First-principles data

Task: estimate the PBEsol+DMFT result for Rh2Mn2Ba2As3P (No. 5) (pressurized to 1.5 GPa).
Answer: largest persistent d-electron local moment in the paramagnet 1.236 Bohr magnetons, maximum instantaneous local moment of a d shell 2.364 Bohr magnetons and QP mass enhancement 2.074

Task: estimate the HSE06 with spin–orbit coupling result for conduction electrons in magnesium germanium arsenide (MgGeAs2) (No. 122).
Answer: Seebeck coefficient at 900 K and a carrier concentration of 1e+18 cm⁻³ -537 μV/K, Seebeck coefficient at 900 K and a carrier concentration of 1e+19 cm⁻³ -360 μV/K, Seebeck coefficient at 900 K and a carrier concentration of 1e+20 cm⁻³ -245 μV/K and Seebeck coefficient at 900 K and a carrier concentration of 1e+21 cm⁻³ -134 μV/K